## YScCu2O4 (P-3m1)
MACE-MPA-0+D3(BJ) (machine-learned potential) results
cell volume (8 atoms): 113.1 Å³

## HfPbSe3Te (P3m1, No. 156)
DFT-LDA results
cell volume V (6 atoms): 155.1 Å³

## Sr2CaO3 (P-3m1, No. 164)
DFT (r2SCAN) results
cell volume: 96.04 Å³
number of formula units Z: 1

## HfO2 (P-3m1, No. 164)
r2SCAN+rVV10 results
unit cell volume (Z = 1): 41.08 Å³
volume per atom: 13.69 Å³

## Ag2ZnSnS4 (Pmc2_1, No. 26)
DFT (PBEsol) results
cell volume V: 357.5 Å³
number of atoms in the cell: 16

## Sc7SbS5 (Cmcm)
r2SCAN+rVV10 results
unit cell volume: 982.8 Å³
number of atoms in the cell: 52

## Ba3ThSe7 (Imm2)
HSEsol results
conventional cell volume: 677.8 Å³
number of formula units Z: 2

## YP (Pm-3m, No. 221)
DFT (PBEsol) results
unit cell volume: 40.33 Å³
number of formula units Z: 1